Calculated properties

Pd5Se4 [P21/c], (10-3) surface by r2SCAN → work function 5.34 eV
CaRuSn(100) surface [P4/nmm, No. 129], t_film = 6.8 Å by BLYP → work function 3.27 eV
BaCr2S5 [Fd-3m], (110) surface by r2SCAN → work function 5.00 eV
PrPdSb(0001) surface [P63/mmc, No. 194] by r2SCAN → work function 1.96 eV